Calculated properties

Within r2SCAN+rVV10, Na3PaTe4 (Cmmm) is found to have a magnetic moment per formula unit of 0.00 μB.